With LDA, we obtain for RuTiBa2O6 [P4/mmm] a volume of the conventional unit cell (Z = 1) of 121.1 Å³.
With r2SCAN+rVV10, we obtain for La2SnO [P4/nmm] a unit cell volume (8 atoms) of 210.6 Å³.
With rVV10, we obtain for GaB3N2P2 [Pmm2] a unit cell volume (Z = 1) of 112.4 Å³.
With PET-OMAD-S (machine-learned potential), we obtain for Al5PAsSb3 [Imm2] a unit cell volume of 517.6 Å³ and a number of formula units Z of 2.
With OFR2, we obtain for Fe2Pd5Ni2Si [P4/mmm] a conventional cell volume of 131.2 Å³ and a number of atoms in the cell of 10.
With PET-OMat-S (machine-learned potential), we obtain for Ni2PdGe4 [R-3m] a unit cell volume (hexagonal axes) of 328.3 Å³, a number of formula units Z of 3 and a volume per atom of 15.63 Å³.
Calculations on NbTaTi2C4 [P2/m] with r2SCAN+SOC yield a unit cell volume of 85.37 Å³, a number of atoms in the cell of 8 and a volume per atom of 10.67 Å³.
With PBEsol, we obtain for spinel CuTi2S4 [Fd-3m] a cell volume (Z = 8) of 961.5 Å³.
Calculations on cesium triborate [P212121] with optB86b-vdW yield a volume of the unit cell of 482.0 Å³ and a number of formula units Z of 4.
Calculations on SnInCuS4 [Imma] with r2SCAN yield a unit cell volume (28 atoms) of 582.1 Å³.
With r2SCAN, we obtain for AgBa2O3 [Immm] a cell volume of 218.2 Å³, a number of formula units Z of 2 and a volume per atom of 18.18 Å³.
Calculations on rock-salt strontium selenide [Fm-3m] with rev-vdW-DF2 yield a unit cell volume (Z = 4) of 245.9 Å³.
With rMS-RPBEl, we obtain for Pd3Al [Pm-3m] a unit cell volume of 57.81 Å³ and a number of formula units Z of 1.
With PBEsol, we obtain for HgPb2CdSTe3 [Pm] a cell volume of 282.3 Å³, a number of atoms in the cell of 8 and a volume per atom of 35.29 Å³.
Calculations on C18H10Cl2O2S2 [P21/c] with HSE06+D3(BJ) yield a volume of the conventional unit cell (Z = 2) of 758.2 Å³.
Calculations on GaCuCoAs [Pmn21] with PBE yield a volume of the conventional unit cell (8 atoms) of 114.0 Å³.